Within r²SCAN+rVV10, HgGeMoBr6 (space group P-1) is found to have a unit cell volume (54 atoms) of 1750 Å³.

Within LDA, TlAlPAs (space group R3m) is found to have a cell volume V (hexagonal axes) of 292.3 Å³ and a number of atoms in the cell of 12.

Within PBE, phenacite-type germanium nitride is found to have a unit cell volume of 178.2 Å³, a number of atoms in the cell of 14 and a volume per atom of 12.73 Å³.

NbTiC2 (space group P4/mmm) was studied in SevenNet-0 (machine-learned potential), where its volume of the unit cell equals 43.53 Å³, its number of formula units Z equals 1 and its volume per atom equals 10.88 Å³.

Pb3CdS3Se (space group Pmmm) was studied in r2SCAN, where its unit cell volume (8 atoms) equals 206.9 Å³.

Within PBEsol, CdSiAs2 (cadmium silicon arsenide) (space group R3m) is found to have a unit cell volume (hexagonal axes, 12 atoms) of 293.7 Å³.

GaInAg2Se4 (space group I-4) was studied in PBE, where its volume of the unit cell equals 437.0 Å³ and its number of atoms in the cell equals 16.

VFe2TlS4 (space group Cm) was studied in r²SCAN+rVV10, where its cell volume (Z = 2) equals 391.0 Å³ and its volume per atom equals 24.44 Å³.

ZrThGe2O8 (space group I-4m2) was studied in r2SCAN, where its volume of the conventional unit cell (Z = 2) equals 313.7 Å³.

Nb3TaAs2P2 (space group Pmm2) was studied in AM05, where its unit cell volume (8 atoms) equals 130.8 Å³.

Sn3Co2Te3 (space group R-3) was studied in r2SCAN, where its unit-cell volume (hexagonal axes, Z = 6) equals 1152 Å³ and its volume per atom equals 24.01 Å³.

Within HSE06, W8Ta2Zr (space group C2/m) is found to have a conventional cell volume (Z = 2) of 364.3 Å³.

SnBr2 (tin(II) bromide) (space group C2221) was studied in r²SCAN+rVV10, where its unit cell volume equals 808.3 Å³, its number of atoms in the cell equals 24 and its volume per atom equals 33.68 Å³.

Within PBE, Nb5TiN6 (space group Cmmm) is found to have a conventional cell volume (24 atoms) of 254.5 Å³.

Within PBEsol, SrO3 (space group Aea2) is found to have a unit cell volume of 225.8 Å³, a number of atoms in the cell of 16 and a volume per atom of 14.12 Å³.

Within PET-OMat-S (machine-learned potential), Bi2Sc3Te (space group C2/m) is found to have a unit cell volume of 322.7 Å³ and a number of atoms in the cell of 12.

Within r2SCAN, PbK2STe (space group P21/m) is found to have a unit cell volume (10 atoms) of 391.9 Å³.

Ag3Cu3Al2 (space group R-3m) was studied in EAM (force field), where its unit cell volume (hexagonal axes) equals 369.0 Å³ and its number of atoms in the cell equals 24.

Th4Co2Si5 (space group Cmmm) was studied in r2SCAN, where its cell volume (44 atoms) equals 930.2 Å³.

Al3Ga2InN6 (space group Cm) was studied in PET-OMat-S (machine-learned potential), where its volume of the unit cell (Z = 2) equals 284.0 Å³.

Within r²SCAN+rVV10, Zn3O(SO4)2 (space group P21/m) is found to have a unit cell volume (28 atoms) of 339.4 Å³.

V2GaC (space group P63/mmc) was studied in HSE06, where its unit cell volume (8 atoms) equals 92.69 Å³ and its volume per atom equals 11.59 Å³.

rock-salt vanadium carbide was studied in optB86b-vdW, where its unit cell volume (Z = 4) equals 71.08 Å³.

MgZnTe2 (space group P3m1) was studied in LDA, where its cell volume (4 atoms) equals 120.3 Å³.